According to revTPSS, Li₂SnF₆ (space group P3̄1m) has a unit cell volume of 97.64 Å³ and a number of atoms in the cell of 9. At the MACE-MPA-0 (machine-learned potential) level, Sr₃Hf₂SnO₉ (space group P3̄m1) shows a unit-cell volume (Z = 1) of 210.4 Å³ and a volume per atom of 14.03 Å³. According to CHGNet 0.3.0 (machine-learned potential), rutile RuO₂ has a unit cell volume (6 atoms) of 64.56 Å³. According to r²SCAN+D3(BJ)-ATM, Ba₂Ir₂Zn (space group Immm) has a volume of the unit cell (Z = 2) of 246.7 Å³ and a volume per atom of 24.67 Å³. According to SevenNet-l3i5 (machine-learned potential), AsGaAl2N4 (space group P-42m) has a conventional cell volume (8 atoms) of 96.07 Å³ and a volume per atom of 12.01 Å³. At the DFT (r2SCAN) level, Ta₂Os₃In (space group P3̄m1) shows a volume of the unit cell of 96.48 Å³ and a number of formula units Z of 1. At the DFT (LDA) level, Sn₂Ge₅C (space group Cmm2) shows a cell volume of 340.2 Å³ and a number of formula units Z of 2. At the mBEEF level, TiAg3S4 (space group P-43m) shows a conventional cell volume of 222.0 Å³ and a number of formula units Z of 1. At the revTPSS level, Al shows a unit-cell volume (4 atoms) of 64.28 Å³ and a volume per atom of 16.07 Å³. According to rev-vdW-DF2, Zr₂TiC₃ (space group P3̄m1) has a unit-cell volume of 72.66 Å³ and a number of formula units Z of 1. At the DFT (LDA) level, Au₅Zn (space group P6̄2m) shows a unit cell volume (6 atoms) of 97.10 Å³. According to r²SCAN+rVV10, B2 YbAg has a unit cell volume (Z = 1) of 46.18 Å³. At the DFT (LDA) level, Na₂InAgH₄O₄ (space group I4̄2m) (remark: doubtful: it relaxed to a cell whose proportions differ from the given one's by over 8%) shows a cell volume of 254.3 Å³, a number of formula units Z of 2 and a volume per atom of 10.60 Å³. At the DFT (r2SCAN) level, calcite-type VBO₃ (space group R3̄c) shows a unit cell volume (hexagonal axes) of 269.3 Å³, a number of formula units Z of 6 and a volume per atom of 8.978 Å³. At the DFT (r2SCAN) level, Ag₃W₄O₁₃ (space group I4/mmm) shows a cell volume V of 494.4 Å³ and a number of formula units Z of 2. According to DFT-PBEsol, TaVN₂ (space group P6̄m2) has a unit cell volume of 38.28 Å³ and a number of formula units Z of 1. At the DFT-PBE level, ZnCuCo₄S₈ (space group F4̄3m) shows a volume of the unit cell (56 atoms) of 873.0 Å³. According to r²SCAN+rVV10, ZrBi₂ (space group Pnnm) has a unit cell volume of 644.4 Å³ and a number of atoms in the cell of 24. At the MACE-MPA-0 (machine-learned potential) level, Ba2Sb2O7 (space group Cmcm) shows a unit cell volume of 702.9 Å³ and a number of formula units Z of 4. According to DFT (r2SCAN), YTi₃N₄ (space group P6₃/mmc) has a cell volume of 168.1 Å³ and a number of formula units Z of 2. According to hybrid DFT (HSE06), WRh₂Al (space group P4/mmm) has a cell volume V (Z = 1) of 54.85 Å³. At the DFT-PBEsol level, LiCo₂IO₆ (space group R3) shows a unit-cell volume (hexagonal axes) of 289.9 Å³, a number of formula units Z of 3 and a volume per atom of 9.665 Å³. According to r²SCAN+rVV10, AgHf₃S₆ (space group P3̄1m) has a unit cell volume (Z = 1) of 213.7 Å³ and a volume per atom of 21.37 Å³. According to PET-OMAD-S+D3(BJ) (machine-learned potential), BeCd6Se7 (space group R3) has a unit-cell volume (hexagonal axes, Z = 3) of 1061 Å³ and a volume per atom of 25.26 Å³. At the DFT (r2SCAN) level, BaCa₂Au₄ (space group Immm) shows a volume of the conventional unit cell of 372.1 Å³ and a number of formula units Z of 2. At the MACE-MPA-0 (machine-learned potential) level, Ag₂CuAsS₄ (space group I4̄) shows a unit cell volume of 345.0 Å³, a number of atoms in the cell of 16 and a volume per atom of 21.56 Å³. At the optPBE-vdW level, BaAg3Sn (space group Fmm2) shows a unit-cell volume (Z = 4) of 540.1 Å³. At the PET-MAD-S 1.6 (machine-learned potential) level, InGa3AsSb3 (space group Cm) shows a cell volume V of 377.1 Å³, a number of formula units Z of 2 and a volume per atom of 23.57 Å³. At the DFT (r2SCAN) level, Y₄ZnSi₃ (space group Pmm2) shows a unit cell volume (8 atoms) of 178.6 Å³ and a volume per atom of 22.33 Å³. According to DFT (r2SCAN), SrAg₂GaGe (space group I4mm) has a cell volume V (Z = 2) of 216.1 Å³. At the DFT (r2SCAN) level, Rb₂Ra₂SO₂ (space group C2/m) shows a unit-cell volume (Z = 2) of 454.2 Å³. According to HISS, CuMn₂Se₄ (space group C2/m) has a unit-cell volume (14 atoms) of 281.0 Å³.